Calculated properties

[r²SCAN] Zn2In2GaGe [P1], +0.8% biaxial strain in the (001) plane: longest distance from Ga to its first shell of neighbours = 2.754 Å, strain normal to the (001) plane = -0.556 %
[r²SCAN] TiAu4 [No. 87], Au 4f core electrons, reference: gold, in space group 225: binding energy from the Fermi level = 84.68 eV, binding energy shift = 0.68 eV, initial state part of the shift = 0.71 eV, screening part of the shift = -0.03 eV